Simulation summary

Compound & Space group & Case & Functional & Remark & Result \\
\hline
Ti2AgAl3 & Cmmm & +1.5% biaxial strain in the (010) plane & PBEsol+DMFT & - & γ$_{el}$ 8.898 mJ/(mol K²) \\
Zr$_{2}$Sc$_{4}$YCsN$_{8}$ & R$\bar{3}$m, No. 166 & - & r2SCAN, quasi-harmonic to first order, at constant pressure, with the electrons' part, if any & - & C$_{p}$(300 K) from r2SCAN 323 J/(mol K) \\
Ti5IrGa2 & I4/mmm & - & r²SCAN & - & E$_{hull}$ 74 meV per atom; cohesive energy per atom 5.07 eV per atom; DOS(E$_{F}$) 0.52 per eV per atom; unenhanced Sommerfeld coefficient γ 9.84 mJ/(mol K²); ρ 7.66 g/cm^3; DFT+SOC formation energy -0.541 eV per atom \\
Au$_{3}$MoHf$_{4}$ & P4/mmm, No. 123 & - & r²SCAN & - & E$_{hull}$ 81 meV per atom; cohesive energy per atom 5.57 eV per atom; DOS(E$_{F}$) 0.79 per eV per atom; unenhanced Sommerfeld coefficient γ 14.88 mJ/(mol K²); ρ 15.21 g/cm^3; DFT+SOC formation energy -0.429 eV per atom \\
a-Al–B–Si–O (20.9 at.% Al, 15.8 at.% B, 2.8 at.% Si and 60.6 at.% O) & - & - & r2SCAN+rVV10 & a learned potential made the glass & vibrational entropy at 300 K 1.54 k_B per atom; zero point energy E$_{ZP}$ 108 meV per atom \\
Mg$_{4}$P$_{6}$N$_{12}$Te & R3m, No. 160 & - & first-order quasi-harmonic phonons in HSE06 (with r2SCAN's k-mesh correction) & - & K$_{R}$ (300 K, HSE06) 134.3 GPa; mean α$_{L}$ (HSE06, 300–1000 K) 4.0 ×10⁻⁶ K⁻¹; average linear thermal expansion coefficient at 300 K (HSE06) 2.4 ×10⁻⁶ K⁻¹; average Grüneisen parameter at 300 K (HSE06) 0.53; constant-pressure heat capacity C$_{p}$ at 300 K (HSE06) 340 J/(mol K); HSE06 thermal pressure coefficient at 300 K 0.99 MPa/K \\
NpUN$_{4}$ & R$\bar{3}$m, No. 166 & - & r²SCAN & - & E$_{hull}$ 94 meV per atom; cohesive energy per atom 6.17 eV per atom; DOS(E$_{F}$) 0.42 per eV per atom; unenhanced Sommerfeld coefficient γ 5.88 mJ/(mol K²); ρ 12.21 g/cm^3; DFT+SOC formation energy -1.408 eV per atom \\
GaInPd$_{2}$ScLa & P2/m, No. 10 & - & PBEsol+DMFT & - & γ$_{el}$ 9.954 mJ/(mol K²) \\
LaCa$_{2}$Si$_{4}$ & Immm, No. 71 & - & r²SCAN & - & E$_{hull}$ 3 meV per atom; cohesive energy per atom 4.47 eV per atom; DOS(E$_{F}$) 0.41 per eV per atom; unenhanced Sommerfeld coefficient γ 6.72 mJ/(mol K²); ρ 3.47 g/cm^3 \\
Pd$_{2}$LuBa$_{3}$O$_{9}$ & P6$_{3}$/mmc, No. 194 & - & r²SCAN & - & E$_{hull}$ 0.0 meV per atom; cohesive energy per atom 5.11 eV per atom; DOS(E$_{F}$) 0.51 per eV per atom; unenhanced Sommerfeld coefficient γ 18.0 mJ/(mol K²); ρ 7.24 g/cm^3 \\
AgMn$_{2}$Zr$_{3}$ & P4/mmm, No. 123 & - & r²SCAN & - & E$_{hull}$ 91 meV per atom; cohesive energy per atom 4.44 eV per atom; DOS(E$_{F}$) 0.73 per eV per atom; unenhanced Sommerfeld coefficient γ 10.26 mJ/(mol K²); ρ 7.04 g/cm^3 \\
SnRu$_{2}$Sc$_{8}$ & Imm2, No. 44 & - & r²SCAN & - & E$_{hull}$ 64 meV per atom; cohesive energy per atom 4.77 eV per atom; DOS(E$_{F}$) 0.53 per eV per atom; unenhanced Sommerfeld coefficient γ 13.9 mJ/(mol K²); ρ 4.81 g/cm^3; DFT+SOC formation energy -0.401 eV per atom \\